Calculated properties

We ran hybrid DFT (HSE06) on Li<sub>2</sub>CdGeS<sub>3</sub>Se [Cm] and found that its formation energy is -0.94 eV/atom.

When ScPd<sub>2</sub>Ga<sub>2</sub>Sn [P-3m1] is calculated with DFT (r2SCAN), the elastic constant (C11) is 154 GPa, the elastic constant (C12) is 94.8 GPa, the elastic constant (C13) is 63.0 GPa, the elastic constant (C33) is 124 GPa, the elastic constant (C44) is 1.4 GPa and the elastic constant (C14) is 2.2 GPa.

When Cs<sub>2</sub>LiPuCl<sub>6</sub> [Fm-3m] is calculated with r2SCAN+U, the energy above hull is 0.0 meV/atom and the density is 4.03 g/cm³.

When a random alloy of SrMo<sub>x</sub>Co<sub>1−x</sub>O<sub>3</sub> (x = 0.75) [P4/mmm] is calculated with r2SCAN+U (remark: The cell didn't keep the structure that is given, since the atoms of one kind of site moved 0.19 Å together, so its values are those of a distorted form; One of its two starts of the spins gave no result, and may have been far lower, so its energies are only upper limits), the mixing energy is -122.5 meV/atom, the interaction parameter is -3.268 eV per shared site, the density is 5.83 g/cm³ and the volume above Vegard's law is 1.0 %.